Calculations on Rb2CuNbTe4 in Pca2_1 with r²SCAN yield a unit-cell volume (Z = 4) of 1233 Å³ and a volume per atom of 38.53 Å³.
Calculations on In2Ga5P3As4 in R3m with PET-OMAD-S (machine-learned potential) yield a unit-cell volume (hexagonal axes) of 970.7 Å³, a number of atoms in the cell of 42 and a volume per atom of 23.11 Å³.
With r²SCAN, we obtain for Ti5Re3 in Pmm2 a unit cell volume of 125.7 Å³ and a number of atoms in the cell of 8.
Calculations on SiSb2 in Pa-3 with rSCAN yield a unit-cell volume of 300.7 Å³ and a number of atoms in the cell of 12.
With rVV10, we obtain for LiH2I in P2_1/m a cell volume of 153.5 Å³ and a number of atoms in the cell of 8.
Calculations on MgHgS2 in Cm with HSE06 yield a volume of the unit cell (8 atoms) of 177.5 Å³.
Calculations on H4CoO2F2 in C2/m with vdW-DF yield a unit cell volume of 162.4 Å³ and a number of atoms in the cell of 18.
With PET-OMat-S (machine-learned potential), we obtain for chalcopyrite zinc tin diarsenide a cell volume V of 421.4 Å³ and a number of atoms in the cell of 16.
With r²SCAN, we obtain for Tb2AlGe3 in Pnma a volume of the unit cell of 507.1 Å³ and a number of atoms in the cell of 24.
Calculations on CoP2I6 in C2/c with r2SCAN+U+rVV10 yield a volume of the unit cell of 1387 Å³ and a number of atoms in the cell of 36.
With r2SCANh, we obtain for Na4CuCl5 in C2/m a cell volume V of 450.0 Å³, a number of atoms in the cell of 20 and a volume per atom of 22.50 Å³.
With r²SCAN, we obtain for Cr3B4 in Immm a unit cell volume of 114.7 Å³, a number of atoms in the cell of 14 and a volume per atom of 8.190 Å³.